Simulation summary

According to PBEsol, La2ScInO (space group P4/mmm) has a unit cell volume (5 atoms) of 113.8 Å³ and a volume per atom of 22.76 Å³.
According to PET-OMAD-S (machine-learned potential), Hf2Ti3Pt (space group R-3m) has a conventional cell volume (hexagonal axes, Z = 3) of 317.7 Å³.
At the r2SCANh level, full-Heusler Mn2VGa shows a unit cell volume (Z = 4) of 234.1 Å³.
At the PBEsol level, GaAl2BN4 (space group I-4) shows a unit cell volume (16 atoms) of 150.0 Å³.
At the r2SCAN level, KLi2As (space group Pmmn) shows a unit-cell volume of 185.4 Å³ and a number of formula units Z of 2.
According to PBEsol, BaSr2CaSn2Ti2O12 (space group R3m) has a cell volume V (hexagonal axes) of 764.6 Å³, a number of formula units Z of 3 and a volume per atom of 12.74 Å³.
According to PBE, La3Cu3Sb4 (space group I-43d) has a unit-cell volume (40 atoms) of 972.8 Å³.
According to r2SCAN, CoMoSi4 (space group Cmmm) (remark: doubtful) has a cell volume (Z = 2) of 154.0 Å³.
According to r2SCAN, Cd2P6O17 (space group P2_1/c) has a unit-cell volume of 711.0 Å³, a number of formula units Z of 2 and a volume per atom of 14.22 Å³.
At the MACE-MPA-0 (machine-learned potential) level, TaMoRuCo2Rh3 (space group Pm) shows a volume of the unit cell (8 atoms) of 110.3 Å³.
According to r2SCAN, AgAlSnS4 (space group Imma) has a conventional cell volume of 577.6 Å³ and a number of atoms in the cell of 28.
At the rigid-ion Morse (force field) level, SnSi3O8 (space group C2) shows a unit cell volume of 354.8 Å³ and a number of formula units Z of 2.
According to AM05+U, cubic ferrosoferric oxide has a volume of the conventional unit cell (Z = 8) of 582.7 Å³.
According to PBEsol, BaCu4As2 (space group R-3m) has a unit cell volume (hexagonal axes, Z = 3) of 363.7 Å³.
According to PET-MAD-S 1.6 (machine-learned potential), Nb5Pb (space group Cmmm) has a unit-cell volume (Z = 2) of 227.9 Å³.
According to HSE06, Ba2Fe2OSe2F2 (space group I4/mmm) has a unit cell volume of 348.4 Å³ and a number of formula units Z of 2.
At the r2SCAN+rVV10 level, W2MnB2 (space group P4/mbm) shows a unit cell volume of 105.5 Å³, a number of atoms in the cell of 10 and a volume per atom of 10.55 Å³.
According to PBE, TiVAl6 (space group P4/mmm) has a volume of the unit cell of 122.6 Å³ and a number of formula units Z of 1.
At the PBEsol level, Ir3Ni3GeSi5 (space group Pmm2) shows a cell volume (12 atoms) of 152.4 Å³.
According to PBEsol, GeSi7 (space group Cm) has a unit cell volume (16 atoms) of 325.4 Å³.
At the SevenNet-l3i5 (machine-learned potential) level, CoPt2Cu (space group Pmmm) shows a unit cell volume (Z = 1) of 53.87 Å³ and a volume per atom of 13.47 Å³.
According to PBEsol+SOC, WGaBr6 (space group F-43m) has a volume of the unit cell of 1001 Å³ and a number of formula units Z of 4.
At the r2SCAN level, SrPoF4 (space group I4/mcm) shows a volume of the unit cell of 411.8 Å³ and a number of formula units Z of 4.
According to PBEsol, MnPtCoGe (space group F-43m) has a volume of the conventional unit cell (Z = 4) of 211.5 Å³ and a volume per atom of 13.22 Å³.
At the PBEsol level, Bi3AlO (space group Pm-3m) shows a volume of the unit cell (Z = 1) of 117.3 Å³.
At the r2SCAN level, Zn16SnP12 (space group C2/c) shows a cell volume (Z = 4) of 2202 Å³.
According to r2SCAN+D3(BJ)-ATM, niobium gallium carbide MAX phase has a unit cell volume of 114.6 Å³ and a number of formula units Z of 2.
According to r2SCAN+D3(BJ), ScInO2ClBr (space group Pmm2) has a unit cell volume (6 atoms) of 119.2 Å³.
According to HSE06, ordered ZrFe4Si0.5Ge1.5 (space group Amm2) (remark: doubtful) has a volume of the conventional unit cell of 408.6 Å³, a number of atoms in the cell of 28 and a volume per atom of 14.59 Å³.
According to MACE-MPA-0 (machine-learned potential), CsMnNiCl6 (space group P312) has a conventional cell volume (9 atoms) of 279.3 Å³.
According to MACE-MPA-0 (machine-learned potential), Ti3V3GeSi2 (space group P-62m) has a volume of the unit cell (9 atoms) of 131.7 Å³ and a volume per atom of 14.63 Å³.
According to r2SCAN, CeIr3B (space group Cm) has a conventional cell volume (60 atoms) of 921.6 Å³ and a volume per atom of 15.36 Å³.